- Nb2W3 [R-3m]: PBEsol density of states within about 0.2 eV of the Fermi level 0.467 states/eV per atom, shear modulus (Hill average) 103.7 GPa, Young's modulus (Hill average) 274.9 GPa, elastic constant C11 399.4 GPa, elastic constant C12 187.6 GPa, elastic constant C13 204.4 GPa
- GeMoSiW [P3m1]: PBE+SOC density of states within about 0.2 eV of the Fermi level 0.372 states/eV per atom, mean Fermi velocity 3.859 10⁵ m/s
- antiperovskite CCdNi3 [Pm-3m]: AM05 density of states within about 0.2 eV of the Fermi level 0.815 states/eV per atom
- CsCl-type AgSc, +3% uniaxial deformation along [001], cell otherwise fixed: PBE density of states within about 0.2 eV of the Fermi level 0.893 states/eV per atom, mean Fermi velocity 4.169 10⁵ m/s, Drude plasma energy (mean over directions) 4.711 eV, Drude plasma energy (in the basal plane) 4.676 eV, Drude plasma energy (along c) 4.781 eV, resistivity times mean free path, ρλ (mean over directions) 10.89 10⁻¹⁶ Ω m²
- CN2Ti2V [I4/mmm]: r²SCAN density of states within about 0.2 eV of the Fermi level 0.398 states/eV per atom, shear modulus (Hill average) 206.2 GPa, Young's modulus (Hill average) 502.1 GPa, elastic constant C11 603.0 GPa, elastic constant C12 202.9 GPa, elastic constant C13 129.8 GPa
- Cd2GeZn [F-43m]: LDA (VWN) density of states within about 0.2 eV of the Fermi level 0.333 states/eV per atom, mean Fermi velocity 9.457 10⁵ m/s
- alpha-Hf, at 4.5 GPa: PBEsol density of states within about 0.2 eV of the Fermi level 0.780 states/eV per atom, mean Fermi velocity 3.516 10⁵ m/s, shear modulus (Hill average) 57.84 GPa, Young's modulus (Hill average) 151.1 GPa, elastic constant C11 209.7 GPa, elastic constant C12 88.39 GPa [observed: Hf (hcp, P63/mmc) at ambient pressure: shear modulus 54.2 GPa (293 K), Young's modulus 138 GPa (294 K), C11 189.1 GPa (single crystal, 73 K, contains 4.1 mass% Zr); Hf (hexagonal, P63/mmc) at ambient pressure: C12 77 GPa (single crystal, 298 K)]
- WC-type NbN [P-6m2], +2% uniaxial strain along [11-20]: r²SCAN density of states within about 0.2 eV of the Fermi level 0.080 states/eV per atom, energy relative to the unstrained cell 6.592 meV/atom, uniaxial stress, positive in tension 9.729 GPa